{"compound": "BaZnO₂", "space_group": "P3₁21", "method": "DFT-HSE06", "magnetization M [μB per atom]": 0.00}
{"compound": "Hf5Sn2S12", "space_group": "C2/m", "method": "r2SCAN+rVV10", "magnetization M [μB per atom]": 0.00}
{"compound": "SrBiO₃", "space_group": "Pnma", "method": "DFT-r2SCAN", "magnetization M [μB per atom]": 0.00}
{"compound": "ZrF₃", "space_group": "Pm3̄m", "method": "DFT-PBE", "magnetization M [μB per atom]": 0.25}
{"compound": "Co3InN", "space_group": "Pm-3m", "method": "DFT-r2SCAN", "magnetization M [μB per atom]": 0.66}
{"compound": "Rb₂LiPO₄", "space_group": "Cmc2₁", "method": "DFT-r2SCAN", "magnetization M [μB per atom]": 0.00}
{"compound": "KCo₂Se₂Br₂", "space_group": "Immm", "method": "r2SCAN+rVV10", "magnetization M [μB per atom]": 0.00}
{"compound": "Lu₃Ir₇B₂", "space_group": "R3̄m", "method": "DFT-PBE", "magnetization M [μB per atom]": 0.00}
{"compound": "MgWMoO₇", "space_group": "R3", "method": "r2SCAN+U", "magnetization M [μB per atom]": 0.00}
{"compound": "YMn₃B₂", "space_group": "P6/mmm", "method": "DFT-r2SCAN", "magnetization M [μB per atom]": 1.13}
{"compound": "ordered Cs₀.₂₅K₀.₇₅F", "space_group": "I4₁32", "method": "DFT-HSE06", "magnetization M [μB per atom]": 0.00}
{"compound": "GaP", "space_group": "P6₄22", "method": "DFT-r2SCAN", "magnetization M [μB per atom]": 0.00}
{"compound": "LiLuTe₂", "space_group": "P4̄2₁m", "method": "r2SCAN+rVV10", "magnetization M [μB per atom]": 0.00}
{"compound": "TiTaB₄", "space_group": "Immm", "method": "DFT-r2SCAN", "magnetization M [μB per atom]": 0.00}
{"compound": "KAgTiF7", "space_group": "P21", "method": "r2SCAN+U", "magnetization M [μB per atom]": 0.00}
{"compound": "U2Mn3FeGe4", "space_group": "P4/nmm", "method": "DFT-r2SCAN", "remark": "the magnetic order is undecided", "magnetization M [μB per atom]": 0.86}
{"compound": "LaIr₃B₂", "space_group": "P6/mmm", "method": "DFT-r2SCAN", "magnetization M [μB per atom]": 0.00}
{"compound": "KNiP", "space_group": "P6₃/mmc", "method": "r2SCAN+rVV10", "magnetization M [μB per atom]": 0.00}
{"compound": "BaPtSb₂", "space_group": "Cmcm", "method": "r2SCAN+rVV10", "magnetization M [μB per atom]": 0.00}
{"compound": "KPt4Ga8", "space_group": "I4/m", "method": "DFT-PBE", "magnetization M [μB per atom]": 0.00}
{"compound": "KSn₂SbTe₄", "space_group": "C2/m", "method": "r2SCAN+rVV10", "magnetization M [μB per atom]": 0.00}
{"compound": "inverse perovskite Sc₃InN", "method": "DFT-PBEsol", "magnetization M [μB per atom]": 0.00}
{"compound": "PdPt₅Sn₂", "space_group": "I4mm", "method": "DFT-r2SCAN", "magnetization M [μB per atom]": 0.00}
{"compound": "Ca₂Mo₃O₈", "space_group": "P6₃mc", "method": "DFT-r2SCAN", "magnetization M [μB per atom]": 0.00}